[r2SCAN with HSE06 band edges] tetragonal PbTiO3 [P4mm], interstitial Mo (remark: further charges may be stable): number of unpaired electrons (q = +6) = 0.00, number of unpaired electrons (q = +5) = 1, number of unpaired electrons (q = +2) = 4